Computed values

AcInNa$_2$I$_6$ (R3)
functional: r2SCAN+rVV10
volume per atom: 42.6 A^3/atom

gadolinium sesquichloride (C2/m), at T = 600 K
functional: r2SCAN+rVV10
median speed of heat-carrying phonons along the highest-κ direction: 1.4 km/s
τ$_{median}$ of heat carriers along the axis of largest κ: 6.8 ps